When Hf4GaGe [I422] is calculated with DFT-PBEsol, the conventional cell volume is 227.4 Å³, the number of formula units Z is 2 and the volume per atom is 18.95 Å³.

We ran PET-OMAD-S (machine-learned potential) on Al2B2N3Sb [Amm2] and found that its conventional cell volume is 226.4 Å³ and its number of atoms in the cell is 16.

When Fe3MgSn2 [P6/mmm] is calculated with HSE12s (remark: doubtful), the conventional cell volume (Z = 1) is 123.6 Å³.

When LiCaVO4 [I212121] is calculated with r2SCAN+U, the conventional cell volume (Z = 4) is 339.6 Å³.

We ran DFT-PBEsol on PbHg2MgTe4 [I-4] and found that its conventional cell volume (16 atoms) is 592.4 Å³.

When Na9Ho8F33 [P1] is calculated with DFT (r2SCAN), the conventional cell volume (50 atoms) is 662.0 Å³.

We ran r2SCAN+rVV10 on RuAg [Pmma] and found that its conventional cell volume is 61.69 Å³ and its number of atoms in the cell is 4.

When NbPt6Ga [P4/mmm] is calculated with hybrid DFT (HSE06), the conventional cell volume (Z = 1) is 121.8 Å³ and the volume per atom is 15.22 Å³.

When SrIn5 [P6/mmm] is calculated with DFT (r2SCAN), the conventional cell volume is 166.4 Å³ and the number of formula units Z is 1.

We ran DFT (r2SCAN) on BiRu2O6 [P-31m] and found that its conventional cell volume is 115.2 Å³ and its number of atoms in the cell is 9.

We ran WC on InAlSb2 [R3m] and found that its conventional cell volume (hexagonal axes) is 387.4 Å³ and its number of formula units Z is 3.

We ran DFT (LDA) on SnSiAs2 [I-42d] and found that its conventional cell volume is 371.4 Å³ and its number of atoms in the cell is 16.

We ran MACE-MPA-0 (machine-learned potential) on CuIn2BiSe2 [I-4m2] and found that its conventional cell volume is 356.1 Å³, its number of formula units Z is 2 and its volume per atom is 29.67 Å³.

We ran optB88-vdW on Sn3Ge2C [P3m1] and found that its conventional cell volume (6 atoms) is 147.7 Å³.

We ran HISS on Li2HgSiTe4 [I-42m] and found that its conventional cell volume is 480.6 Å³, its number of formula units Z is 2 and its volume per atom is 30.04 Å³.

We ran HSE06+D3 on C52H46S4 [P-1] and found that its conventional cell volume (102 atoms) is 1082 Å³ and its volume per atom is 10.61 Å³.